Calculated properties

Within DFT-LDA, cubic Laves phase SrPd2 (space group Fd-3m) is found to have a cell volume V of 455.6 Å³ and a number of formula units Z of 8.
Within DFT-LDA, AgCuSn (space group P3m1) is found to have a unit cell volume of 52.00 Å³ and a number of formula units Z of 1.
Within PBE+D3, SnIn2GeO6 (space group R3) is found to have a conventional cell volume (hexagonal axes) of 399.1 Å³, a number of atoms in the cell of 30 and a volume per atom of 13.30 Å³.
Within r²SCAN, PrZn5 (space group P6/mmm) is found to have a volume of the conventional unit cell of 104.6 Å³ and a number of formula units Z of 1.
Within GGA-PBEsol, Ti4FeRh (space group P4/mmm) is found to have a unit cell volume of 85.45 Å³, a number of formula units Z of 1 and a volume per atom of 14.24 Å³.
Within r²SCAN+rVV10, K2(NO3)(N3) (space group Pmn21) is found to have a cell volume (18 atoms) of 261.0 Å³ and a volume per atom of 14.50 Å³.
gray selenium was studied in TPSS, where its unit-cell volume equals 83.71 Å³, its number of atoms in the cell equals 3 and its volume per atom equals 27.90 Å³.
Zr3Al3C5 (space group P63/mmc) was studied in GGA-PBEsol, where its unit cell volume equals 264.6 Å³ and its number of formula units Z equals 2.
GeMo2N4 (space group Pc) was studied in r²SCAN, where its unit cell volume (56 atoms) equals 611.5 Å³.
CdAlInO4 (space group Imma) was studied in mBEEF, where its unit cell volume equals 342.5 Å³ and its number of atoms in the cell equals 28.
Within GGA-PBEsol, germanium(IV) sulfide (space group I-42d) is found to have a cell volume of 281.6 Å³ and a number of atoms in the cell of 12.
Ru2NiSi6 (space group I4/mmm) was studied in PET-OMat-S (machine-learned potential), where its unit cell volume (Z = 2) equals 263.6 Å³.
Within GGA-PBE, ordered W2Si0.5Ge2.5 (space group Imm2) is found to have a unit cell volume (20 atoms) of 417.8 Å³.
Cs2KCo(CN)6 (space group P21/c) was studied in r²SCAN, where its conventional cell volume (32 atoms) equals 685.8 Å³.
Within MACE-MPA-0 (machine-learned potential), BaN3Br (space group P21/m) is found to have a volume of the unit cell (10 atoms) of 215.5 Å³.
Within GFN1-xTB (tight binding), AuB3As3 (space group Pm) is found to have a unit cell volume (Z = 1) of 129.2 Å³.
Within r²SCAN, Ba4Ga2HfTeO12 (space group C2/m) is found to have a volume of the unit cell of 542.4 Å³ and a number of atoms in the cell of 40.
Within HSE, TaMo5 (space group P-3m1) is found to have a unit cell volume (6 atoms) of 94.72 Å³.
Within r²SCAN, Ca2Co3Ag (space group R-3m) is found to have a unit-cell volume (hexagonal axes, 18 atoms) of 312.5 Å³ and a volume per atom of 17.36 Å³.
Within GGA-PBEsol, LaCu2Ge2 (space group I4/mmm) is found to have a conventional cell volume (10 atoms) of 176.0 Å³ and a volume per atom of 17.60 Å³.
Within r²SCAN, barium monogermanide (space group Cmcm) is found to have a unit cell volume (8 atoms) of 264.9 Å³.
Within r²SCAN+U, CsSn2VF8 (space group P-1) is found to have a volume of the conventional unit cell (Z = 1) of 216.2 Å³.
Within DFT-LDA, ordered GaAs0.25P0.75 (space group P-43m) is found to have a volume of the unit cell of 164.4 Å³ and a number of atoms in the cell of 8.
BaZn2Ni (space group R3m) was studied in r²SCAN+SOC, where its unit-cell volume (hexagonal axes, 12 atoms) equals 269.8 Å³.
Ba2TiMoO6 (space group Fm-3m) was studied in SevenNet-l3i5 (machine-learned potential), where its unit cell volume (Z = 4) equals 545.5 Å³.
Within r²SCAN, MgHg3ZnTe5 (space group R3m) is found to have a volume of the conventional unit cell (hexagonal axes) of 1013 Å³ and a number of formula units Z of 3.
Ti9O17 (space group P-1) was studied in r²SCAN, where its conventional cell volume equals 546.5 Å³ and its number of formula units Z equals 2.
Ru10SiGe (space group C2/m) was studied in GGA-PBEsol, where its unit cell volume equals 322.3 Å³, its number of formula units Z equals 2 and its volume per atom equals 13.43 Å³.
Within r²SCAN, Si3Ge5 (space group Pmm2) is found to have a cell volume V of 173.4 Å³ and a number of formula units Z of 1.
NaAgO (space group F-43m) was studied in SevenNet-l3i5 (machine-learned potential), where its volume of the conventional unit cell (12 atoms) equals 185.8 Å³.
NbW3Se7Te (space group P3m1) was studied in r²SCAN+D3(BJ), where its unit cell volume equals 256.8 Å³ and its number of atoms in the cell equals 12.
Within GGA-PBEsol, Cd2LiGe (space group F-43m) is found to have a cell volume (Z = 4) of 302.1 Å³.